compound & symmetry & functional & remark & result & experiment \\
\hline
potassium silver plutonium chloride (KAgPuCl$_5$) & C2/c & r2SCAN+rVV10 & - & distance to the convex hull 83 meV per atom; atomization energy per atom 3.74 eV per atom; density ρ 3.98 g/cm3; formation energy with SOC -1.928 eV per atom & - \\
CaI$_2$N$_2$ & C2/m & r2SCAN+rVV10 & - & distance to the convex hull 13 meV per atom; atomization energy per atom 4.06 eV per atom; density ρ 3.16 g/cm3; formation energy with SOC -1.103 eV per atom & - \\
CaSn(PO4)2 & C2/m & r²SCAN & - & distance to the convex hull 2 meV per atom; atomization energy per atom 5.45 eV per atom; density ρ 3.83 g/cm3; formation energy with SOC -2.549 eV per atom & - \\
Tl2WBr8 & C2/m & r2SCAN+rVV10 & - & distance to the convex hull 87 meV per atom; atomization energy per atom 2.87 eV per atom; density ρ 5.35 g/cm3; formation energy with SOC -0.575 eV per atom & - \\
SrHBr & P4/nmm & r²SCAN & - & distance to the convex hull 0.0 meV per atom; atomization energy per atom 3.43 eV per atom; density ρ 4.28 g/cm3 & density = 4.24 g/cm³ (PbFCl type) \\
H$_2$ILiSe & Pmma & r2SCAN+rVV10 & - & distance to the convex hull 22 meV per atom; atomization energy per atom 2.62 eV per atom; density ρ 3.44 g/cm3; formation energy with SOC -0.525 eV per atom & - \\
KP$_2$ScSe$_7$ & C2 & r2SCAN+rVV10 & - & distance to the convex hull 0.0 meV per atom; atomization energy per atom 3.60 eV per atom; density ρ 3.70 g/cm3 & - \\
C$_6$H$_7$N$_3$O & C2/c & r2SCAN+rVV10 & - & distance to the convex hull 228 meV per atom; atomization energy per atom 4.82 eV per atom; density ρ 1.55 g/cm3 & - \\
lithium plutonium oxide (Li$_5$PuO$_5$) & C2/m & r²SCAN & - & distance to the convex hull 17 meV per atom; atomization energy per atom 4.71 eV per atom; density ρ 4.97 g/cm3; formation energy with SOC -2.438 eV per atom & - \\
PbSe6Br2 & C2/m & r2SCAN+rVV10 & - & distance to the convex hull 64 meV per atom; atomization energy per atom 2.76 eV per atom; density ρ 5.09 g/cm3; formation energy with SOC -0.259 eV per atom & - \\
BiCrFO$_4$ & C2/m & r²SCAN & - & distance to the convex hull 0.0 meV per atom; atomization energy per atom 4.43 eV per atom; density ρ 5.10 g/cm3; formation energy with SOC -1.775 eV per atom & - \\
C15H15ClN4O4 & P-1 & r2SCAN+rVV10 & - & distance to the convex hull 364 meV per atom; atomization energy per atom 4.82 eV per atom; density ρ 1.58 g/cm3 & - \\
Tl2AuAsBr6 & P1 & r2SCAN+rVV10 & - & distance to the convex hull 34 meV per atom; atomization energy per atom 2.62 eV per atom; density ρ 6.23 g/cm3; formation energy with SOC -0.536 eV per atom & - \\
Cd$_3$F$_2$O$_2$ & P2$_1$/c & r²SCAN & - & distance to the convex hull 67 meV per atom; atomization energy per atom 3.24 eV per atom; density ρ 6.28 g/cm3 & - \\
C$_{23}$H$_{45}$N$_3$O$_3$ & P1 & r2SCAN+rVV10 & - & distance to the convex hull 63 meV per atom; atomization energy per atom 4.39 eV per atom; density ρ 1.21 g/cm3 & - \\
rubidium zinc plutonium oxide (Rb$_2$ZnPu$_3$O$_{12}$) & P$\bar{1}$ & r2SCAN+U & - & distance to the convex hull 91 meV per atom; density ρ 6.26 g/cm3 & - \\
lithium calcium yttrium selenide (LiCa$_2$YSe$_4$) & P2/m & r²SCAN & - & distance to the convex hull 30 meV per atom; atomization energy per atom 4.61 eV per atom; density ρ 4.14 g/cm3 & - \\
C$_{12}$H$_{16}$AgClN$_4$O$_6$ & P$\bar{4}$2$_1$c & r2SCAN+rVV10 & - & distance to the convex hull 514 meV per atom; atomization energy per atom 4.37 eV per atom; density ρ 1.79 g/cm3 & - \\
potassium thallium silver bromide (K$_3$Tl$_2$AgBr$_6$) & C2/m & r2SCAN+rVV10 & - & distance to the convex hull 48 meV per atom; atomization energy per atom 2.97 eV per atom; density ρ 4.65 g/cm3; formation energy with SOC -1.308 eV per atom & - \\
AgLi$_2$O$_4$P & I$\bar{4}$2m & r²SCAN & - & distance to the convex hull 22 meV per atom; atomization energy per atom 4.71 eV per atom; density ρ 4.17 g/cm3 & - \\
calcium yttrium fluoride (CaY$_2$F$_8$) & Fmm2 & r²SCAN & - & distance to the convex hull 52 meV per atom; atomization energy per atom 5.95 eV per atom; density ρ 3.84 g/cm3 & - \\
C16H20Cu2MgN2O22 & P-1 & r2SCAN+rVV10 & - & distance to the convex hull 209 meV per atom; atomization energy per atom 4.80 eV per atom; density ρ 2.18 g/cm3 & - \\
Br$_8$K$_2$RbSb & P$\bar{1}$ & r2SCAN+rVV10 & - & distance to the convex hull 74 meV per atom; atomization energy per atom 2.64 eV per atom; density ρ 3.71 g/cm3; formation energy with SOC -1.193 eV per atom & - \\
CaFeO$_6$Po & P$\bar{3}$1c & r2SCAN+U & - & distance to the convex hull 100 meV per atom; density ρ 5.53 g/cm3; formation energy with SOC -1.481 eV per atom & - \\
DyO$_8$RbSe$_2$ & P$\bar{3}$ & r²SCAN & 4f levels left out & distance to the convex hull 0.0 meV per atom; density ρ 4.15 g/cm3 & - \\
Ge$_3$Si & P$\bar{4}$m2 & r²SCAN & - & distance to the convex hull 8 meV per atom; atomization energy per atom 4.07 eV per atom; density ρ 4.63 g/cm3 & - \\
thallium zinc tin chloride (TlZnSnCl$_5$) & C2/c & r2SCAN+rVV10 & - & distance to the convex hull 54 meV per atom; atomization energy per atom 3.02 eV per atom; density ρ 3.99 g/cm3; formation energy with SOC -1.230 eV per atom & - \\
Ag$_2$BGaSe$_4$ & I$\bar{4}$ & r²SCAN & - & distance to the convex hull 29 meV per atom; atomization energy per atom 3.44 eV per atom; density ρ 5.78 g/cm3 & - \\
Na$_2$Cd(SO$_4$)$_2$·4H$_2$O & P2$_1$/c & r²SCAN & - & distance to the convex hull 1 meV per atom; atomization energy per atom 3.91 eV per atom; density ρ 2.72 g/cm3 & - \\
Cu2AlBr8 & P-1 & r2SCAN+rVV10 & - & distance to the convex hull 76 meV per atom; atomization energy per atom 2.78 eV per atom; density ρ 4.56 g/cm3 & - \\
Br$_6$Cs$_2$KP & P2$_1$/c & r2SCAN+rVV10 & - & distance to the convex hull 58 meV per atom; atomization energy per atom 2.83 eV per atom; density ρ 3.81 g/cm3 & - \\
B$_2$Ca$_3$N$_4$ & Pnnm & r²SCAN & - & distance to the convex hull 0.0 meV per atom; atomization energy per atom 5.56 eV per atom; density ρ 2.52 g/cm3 & B2Ca3N4 (β, cubic, Im-3m): density = 2.511 g/cm³ (calculated from X-ray cell) \\